Calculated properties

* cubic BaW₄O₁₂ (Im3̄m): r2SCAN formation energy -2.45 eV per atom
* Mo₂Co₃Si Laves phase: SCAN (remark: doubtful: it includes the strain energy of another functional's geometry) formation energy -0.23 eV per atom
* rhombohedral Co₃IrGe₃Sb₆Te₃ (R3̄): r2SCAN formation energy -0.20 eV per atom
* monoclinic Hf₄Fe₂Bi₅ (P2/m): r2SCAN+rVV10 formation energy -0.08 eV per atom
* rhombohedral BaHfP₂ (R3̄m): LDA formation energy -1.17 eV per atom
* tetragonal SrLa₄Ge₂BiO (I4/mcm): r2SCAN formation energy -1.49 eV per atom
* hexagonal Bi₂Ge₃O₉ (P6₃/m): HSE06 formation energy -1.54 eV per atom
* Mg2In2O5 (P63/mmc): MACE-MPA-0 (machine-learned potential) formation energy -2.12 eV per atom
* triclinic CrVF₈ (P1̄): r2SCAN+U+rVV10 formation energy -2.88 eV per atom
* monoclinic Mg₂ScTaN₄ (P2/m): r2SCAN formation energy -1.51 eV per atom
* CrB-type niobium monoboride (Cmcm): HSEsol formation energy -0.96 eV per atom
* tetragonal CaAuGaAl₂ (I4mm): HSE06 formation energy -0.58 eV per atom
* monoclinic MgMn₃SeSTe₂ (Cm): PBEsol formation energy -0.32 eV per atom
* monoclinic CuMo₂SbO₈ (C2/c): r2SCAN formation energy -1.76 eV per atom
* YPd2In5 (Immm): r2SCAN formation energy -0.49 eV per atom
* monoclinic Rb₃TlF₇ (Cm): r2SCAN formation energy -2.35 eV per atom
* tetragonal CuAgGaBO₄ (I4̄): PBEsol formation energy -1.39 eV per atom
* cubic Ti₃TaC₄ (Pm3̄m): r2SCAN formation energy -0.96 eV per atom
* Ca2Ni3CuSi4 (P-4m2): r2SCAN formation energy -0.57 eV per atom
* tetragonal In₁₄GaBi (P4/mmm): r2SCAN formation energy 0.03 eV per atom
* tetragonal Hf₃ZrC₄ (P4/mmm): SCAN formation energy -1.09 eV per atom
* rhombohedral Ti₆Cr₇ (R3̄m): r2SCAN formation energy 0.14 eV per atom
* tetragonal NiPdPtCu (P4mm): r2SCAN formation energy -0.10 eV per atom
* hexagonal Sc₃Ir₃Ge₂Si (P6̄2m): r2SCAN formation energy -1.13 eV per atom
* Ba2NiRhO6 (Fm-3m): r2SCAN+U formation energy -1.90 eV per atom
* ZrTaAlC (P-3m1): WC formation energy -0.63 eV per atom
* orthorhombic RbKAuBi (Ama2): r2SCAN+rVV10 formation energy -0.49 eV per atom
* tetragonal NbMoO₄ (I4₁md): r2SCAN+U formation energy -2.59 eV per atom
* AgRhF6 (P-1): r2SCAN formation energy -1.59 eV per atom
* tetragonal Mg₂CdZnSe₄ (P4̄m2): HSE06 (remark: doubtful: it includes the strain energy of another functional's geometry) formation energy -1.11 eV per atom
* tetragonal Na₂MnGe₂Se₆ (I4/mcm): MS2 formation energy -0.66 eV per atom
* orthorhombic IrCuO₄ (Cmmm): r2SCAN-L (remark: doubtful: it includes the strain energy of another functional's geometry) formation energy -0.74 eV per atom